Compound	Space group	Case	Method	Remark	Result
Ba$_3$Ir$_2$H$_{12}$	P-3m1	free carriers (electrons)	r2SCAN + spin-orbit coupling	-	Seebeck coefficient at 900 K (doping 1e+18 per cm³) -754 μV/K; Seebeck coefficient at 900 K (doping 1e+19 per cm³) -556 μV/K; Seebeck coefficient at 900 K (doping 1e+20 per cm³) -357 μV/K; Seebeck coefficient at 900 K (doping 1e+21 per cm³) -157 μV/K
MgCd$_2$ZnTe$_4$	I-4	-	a calculation of effective masses (r2SCAN on HSE06's structure, without spin-orbit coupling)	-	mean hole mass 0.69 mₑ; hole mass in the lightest direction 0.68 mₑ; hole mass in the heaviest direction 0.69 mₑ; density-of-states mass of the holes 1.91 mₑ; holes' distance to the next band at their edge 0.00 eV; holes' least distance to the next band, among the states near their edge 0.00 eV
IrSi contact on Si (100), with F segregation	-	-	r2SCAN with HSE06 band edges	this method failed its lab check	electron barrier 0.66 eV; hole barrier 0.46 eV
LaInF$_6$	Fm-3m	-	r²SCAN	-	volume 21.4 Å³/atom
Sc5HfIr6	Immm	-	r²SCAN	elastically unstable	elastic constant (C11) 299 GPa; elastic constant (C12) 138 GPa; elastic constant (C13) 119 GPa; elastic constant (C22) 279 GPa; elastic constant (C23) 138 GPa; elastic constant (C33) 298 GPa
Ba$_2$RuNbO$_6$	Fm-3m	-	r²SCAN	-	highest NQR line (O) 1.05 MHz
NbRhZn	P63/mmc	-	r²SCAN	-	absorption of a small sphere in water (400 to 700 nm) 9.8 μm²/μm³; absorption of a small sphere in water (700 to 1350 nm) 4.5 μm²/μm³
V$_2$Fe$_3$Rh$_3$	Pmmm	-	r²SCAN	-	reflectance (450 nm) 67 %; reflectance (550 nm) 67 %; reflectance (633 nm) 63 %; reflectance (650 nm) 63 %
Cu$_3$Sn	P6$_3$/mmc	-	r²SCAN	-	highest phonon frequency 221 cm-1; mean phonon frequency 133 cm-1; Debye temperature of the mean phonon frequency 254 K; widest phonon gap 0 cm-1; zero point energy 24.6 meV/atom; isochoric specific heat at 298 K 0.311 J/(g K)
Zr$_3$NiRhIrAl$_3$	P-6	-	r²SCAN	-	quadrupole coupling size (Ni) 10.4 MHz; highest NQR line (Ni) 5.21 MHz; field gradient Vzz (Rh) 17.7 ×10²¹ V/m²; field gradient's asymmetry (Rh) 0.00; field gradient Vzz (Al) 0.88 ×10²¹ V/m²; field gradient's asymmetry (Al) 0.55
RbLiWO$_4$	P6$_3$	-	HSE06	doubtful: the cell is unstable against strain in DFT	elastic constant C11 37.16 GPa; elastic constant C12 12.92 GPa; elastic constant C13 12.19 GPa; elastic constant C33 52.85 GPa; elastic constant C44 -15.30 GPa
Cd$_8$Se$_7$Te	Pm	neutral Se vacancy defect (v$_{\mathrm{Se}}$) (site 2 of 5), supercell of 32 atoms	AM05	-	calculated widest gap near the Fermi level 1.238 eV; calculated gap between filled and empty levels 1.238 eV
Ba$_2$CrS$_3$	Pnma	-	r2SCAN+rVV10	without LO-TO splitting	highest zone-center phonon frequency 318 cm-1
Y$_6$Bi$_3$SbTe$_2$	C2/m	-	r2SCAN+rVV10	-	states at the Fermi level 0.31 per eV per atom
interface of GaAs with Al$_{0.125}$Ga$_{0.875}$As$_{0.3125}$P$_{0.6875}$, pseudomorphic on GaAs(001)	-	-	HSE06 + spin-orbit coupling	-	electron barrier from the first layer into the second 0.140 eV; hole barrier from the first layer into the second 0.252 eV; calculated first layer's gap 1.30 eV; calculated second layer's gap 1.70 eV
LiCuO	I4/mmm	-	r²SCAN	-	rms displacement at 298 K (Li, c) 0.099 Å; rms displacement at 298 K (Li, perpendicular to c) 0.115 Å; rms displacement at 298 K (Cu, c) 0.114 Å; rms displacement at 298 K (Cu, perpendicular to c) 0.091 Å; rms displacement at 298 K (O, c) 0.094 Å; rms displacement at 298 K (O, perpendicular to c) 0.081 Å